DFT results

According to r2SCAN+rVV10, CoIrSe2Br4 (space group Fdd2) has a volume of the unit cell of 1527 Å³ and a number of formula units Z of 8. At the GGA-PBEsol level, Sn3Ge2Si3 (space group P3m1) shows a volume of the unit cell of 205.6 Å³ and a number of formula units Z of 1. According to GGA-PBEsol, WTe3O12 (space group R-3) has a volume of the unit cell (hexagonal axes) of 572.8 Å³ and a number of atoms in the cell of 48. At the r2SCAN+rVV10 level, ScNiSi (space group Pnma) shows a volume of the unit cell (Z = 4) of 175.4 Å³. According to r²SCAN, alpha-boron suboxide has a volume of the unit cell (hexagonal axes) of 307.0 Å³ and a number of atoms in the cell of 42. At the GGA-PBEsol level, Al3BP3Sb (space group Amm2) shows a volume of the unit cell of 318.7 Å³ and a number of atoms in the cell of 16. At the r²SCAN level, In2TeS4 (space group I4/m) shows a volume of the unit cell (Z = 2) of 373.8 Å³. At the r2SCAN+rVV10 level, Ag2PbNpBr8 (space group P-1) shows a volume of the unit cell of 377.6 Å³ and a number of atoms in the cell of 12.